Simulation summary

According to PET-OMat-S (machine-learned potential), PdNi2 in Immm has a cell volume (Z = 2) of 74.44 Å³.
At the PBEsol level, GaIn2 in P-3m1 shows a cell volume (3 atoms) of 69.65 Å³.
At the RPBE level, PdCuIn in P3m1 shows a cell volume of 51.11 Å³, a number of atoms in the cell of 3 and a volume per atom of 17.04 Å³.
At the r2SCAN level, CaIr2RhAl4 in R-3m shows a cell volume (hexagonal axes, 24 atoms) of 401.3 Å³.
At the PET-MAD-S 1.6+D3(BJ) (machine-learned potential) level, Ga2Al2As3Bi in Pm shows a cell volume (Z = 1) of 197.4 Å³.
At the r2SCAN level, CaHgO2 in R-3m shows a cell volume (hexagonal axes, 12 atoms) of 207.0 Å³.
According to r²SCAN+rVV10, EuPb2P2 in R-3m has a cell volume (hexagonal axes) of 412.0 Å³ and a number of atoms in the cell of 15.
According to r2SCAN, La8Ir5Ag in I-4 has a cell volume (28 atoms) of 748.4 Å³.
According to PET-OMat-S (machine-learned potential), TiFe2Ga5 in I4/mmm has a cell volume (Z = 2) of 230.4 Å³.
According to r2SCAN, V2MoAl in Ama2 has a cell volume of 227.0 Å³ and a number of formula units Z of 4.
According to optB86b-vdW, Sr2IrPtGe6 in Amm2 has a cell volume (Z = 2) of 415.7 Å³.
According to optB86b-vdW, Ca4(SeO3)Se3 in R3m has a cell volume (hexagonal axes, Z = 3) of 668.6 Å³.
At the PBEsol level, YAu3 in Pmmn shows a cell volume (Z = 2) of 153.2 Å³.
According to BEEF-vdW, Kr in Fm-3m has a cell volume (4 atoms) of 206.3 Å³.
At the GAM level, Sr2PtCuP2 in Amm2 shows a cell volume of 261.7 Å³, a number of formula units Z of 2 and a volume per atom of 21.81 Å³.
At the r²SCAN+rVV10 level, Nd(OH)2F in P2_1/m shows a cell volume of 126.4 Å³, a number of atoms in the cell of 12 and a volume per atom of 10.53 Å³.
According to PBEsol, MoP in P-6m2 has a cell volume of 28.26 Å³, a number of atoms in the cell of 2 and a volume per atom of 14.13 Å³.
At the r²SCAN+rVV10 level, Hf3VP4 in P3m1 shows a cell volume (Z = 1) of 136.7 Å³.
At the PET-OMAD-S (machine-learned potential) level, Li2AsCl in P-6m2 shows a cell volume of 145.4 Å³, a number of atoms in the cell of 8 and a volume per atom of 18.17 Å³.
At the r2SCAN level, Pd2BiSb in P-6m2 shows a cell volume (Z = 1) of 86.60 Å³ and a volume per atom of 21.65 Å³.
At the r2SCAN level, Mn5Rh6Zn in Immm shows a cell volume (24 atoms) of 331.7 Å³.
At the r²SCAN+rVV10 level, HfSiTe4 in Cmc2_1 shows a cell volume of 696.2 Å³, a number of formula units Z of 4 and a volume per atom of 29.01 Å³.
According to MACE-MPA-0 (machine-learned potential), HfCuPb in Pnma (remark: doubtful: it relaxed to a cell whose proportions differ from the given one's by over 8%) has a cell volume (Z = 4) of 238.0 Å³ and a volume per atom of 19.83 Å³.
According to SevenNet-l3i5 (machine-learned potential), hexagonal CdSe has a cell volume (Z = 2) of 119.9 Å³.